Calculated properties

| crystal | symmetry | theory | ε′(633 nm) | imaginary permittivity ε″ at 633 nm |
|---|---|---|---|---|
| Ga<sub>4</sub>MgZn | Pmmm | DFT-r2SCAN | -46 | 31 |